Computed values

orthorhombic NaLiBeF4 in Cmcm was studied in r2SCAN, where its net moment per formula unit equals 0.00 μB. Ni2Fe2O5 in C2/m was studied in r2SCAN+U, where its net moment per formula unit equals 0.00 μB. trigonal GeSi7C8 in P3m1 was studied in r2SCAN, where its net moment per formula unit equals 0.00 μB. Hg2SbI in I-42d was studied in r2SCAN+rVV10, where its net moment per formula unit equals 0.00 μB. Within r2SCAN, Ce3N2Te2 in C2/m is found to have a net moment per formula unit of 2.00 μB. Within r2SCAN+U, orthorhombic NaCaMnO4 in Imma is found to have a net moment per formula unit of 0.00 μB. CuNpSe2 in P21/c was studied in r2SCAN, where its net moment per formula unit equals 4.0 μB. Within r2SCAN, Ba2MgSi2O7 in P-421m is found to have a net moment per formula unit of 0.00 μB. Within r2SCAN, Cu2GaAlS4 in I-4 is found to have a net moment per formula unit of 0.00 μB. TaMn2 in P63/mmc was studied in BLYP (remark: in its own antiferromagnetic order), where its net moment per formula unit equals 0.00 μB. Within LDA, cubic VRu4Be3 in Im-3m is found to have a net moment per formula unit of 0.00 μB. Y2ScSi2 in P4/mbm was studied in r2SCAN, where its net moment per formula unit equals 0.61 μB. Within r2SCAN+U, orthorhombic Sc2V3O6 in Pnma is found to have a net moment per formula unit of 0.00 μB. Ca2Y2S5 in C2/m was studied in PBE, where its net moment per formula unit equals 0.00 μB. rhombohedral Tl4Ba3V4O15 in R-3m was studied in r2SCAN+U, where its net moment per formula unit equals 0.00 μB. cubic Rb2PaI6 in Fm-3m was studied in r2SCAN+rVV10, where its net moment per formula unit equals 0.00 μB.